Calculated properties

At the PET-MAD, by classical dynamics level, cuprous selenide (Cu2Se) (#2) (element: Cu, temperature: 600, vacancies: 0) shows a log₁₀ Dtr of Cu in the defect-free crystal at 600 K (uMLIP-MD, value or upper bound) of -5.31 cm²/s.